Computed values

- Li$_3$PTeSe$_3$ (space group No. 8): LAK calculated E$_g$ 2.12 eV
- Bi$_2$(SO$_4$)$_3$ (space group No. 15), neutral V$_\text{O}$ center, 8f site at (0.15, 0.25, 0.58), O-rich conditions: r²SCAN formation energy before relaxation 2.94 eV, total magnetic moment change ΔM 0.0 μ_B